First-principles data

r²SCAN run on ordered Cs0.5Rb1.5S (No. 115) finished: θD from elastic constants = 144.0 K
r²SCAN run on InAlPAs (No. 115) finished: θD from elastic constants = 346.9 K
PBEsol run on ordered Si1.5Sn0.5O3 (No. 166) finished: θD from elastic constants = 611.7 K
PET-OMat-S (machine-learned potential) run on Fe5Ge2Si (No. 69) (remark: not the ground state) finished: θD from elastic constants = 478.8 K
HSE06 run on Li2SiS3 (No. 9) finished: θD from elastic constants = 380.9 K
r²SCAN run on Cu2AlGaSe2Te2 (C2) finished: θD from elastic constants = 266.0 K
vdW-DF-C09 run on RbAuF6 (R-3) finished: θD from elastic constants = 228.7 K
EAM (force field) run on Pt2PdAu3 (No. 164) finished: θD from elastic constants = 185.7 K
PBEsol run on HfLuB4 (No. 47) finished: θD from elastic constants = 685.2 K
PET-OMat-S (machine-learned potential) run on W2IrPt5 (Amm2) finished: θD from elastic constants = 293.8 K
PBEsol run on MgSn2 (R-3m) finished: θD from elastic constants = 197.3 K
PBEsol run on MgZrRuAg (No. 99) finished: θD from elastic constants = 309.1 K
PBEsol run on CaScS2 (No. 166) finished: θD from elastic constants = 515.3 K
PBEsol run on Cs2K2CdP2 (R-3m) finished: θD from elastic constants = 144.6 K
PET-MAD-S 1.6 (machine-learned potential) run on SrWF6 (No. 12) (remark: doubtful: it relaxed to a cell whose proportions differ from the given one's by over 8%) finished: θD from elastic constants = 281.9 K
PBEsol run on TaNbWRu (No. 99) finished: θD from elastic constants = 351.6 K